DFT results

Calculations on tetragonal Au1 Ba1 P1 Rh1 (P4/nmm, tetragonal) with DFT-r2SCAN yield a bandwidth of hyperbolic dispersion of 0.00 eV and an average interband dielectric loss factor ε″ over the 800–2500 nm band of 27.